Simulation summary

Formula & Space group & Method & Conventional cell volume [Å³] & Number of atoms in the cell & Volume per atom [Å³] \\
\hline
LaGa$_{6}$Al & P4/mmm & BEEF-vdW & 167.0 & 8 & 20.88 \\